According to PBE+D3(BJ), tetragonal germanium disulphide (I-42d, No. 122) has a unit cell volume (Z = 4) of 274.7 Å³. According to rev-vdW-DF2, Mg2Al2Te2Se3 (C2/m, No. 12) has a unit cell volume (18 atoms) of 463.4 Å³ and a volume per atom of 25.75 Å³. According to MACE-MPA-0 (machine-learned potential), Co4Pt5In (P4/mmm, No. 123) has a unit cell volume (10 atoms) of 143.5 Å³. At the PBEsol level, Y2NF2Br (P-6m2, No. 187) shows a unit-cell volume (12 atoms) of 208.8 Å³ and a volume per atom of 17.40 Å³. According to SevenNet-0 (machine-learned potential), TaNi2 (Cmmm) has a unit-cell volume (Z = 4) of 155.8 Å³. According to PBE, LaAu2 (Imma) has a volume of the unit cell of 293.6 Å³ and a number of formula units Z of 4. At the LDA level, Na3Sr3AsSb2 (P-62m, No. 189) shows a cell volume of 257.0 Å³ and a number of formula units Z of 1. At the r2SCAN level, O3-NaScO2 (R-3m, No. 166) shows a volume of the unit cell (hexagonal axes) of 139.7 Å³ and a number of formula units Z of 3.